## Ca3PN [Pnma, orthorhombic]
DFT (r2SCAN) results
distance to the next valence band: 0.00 eV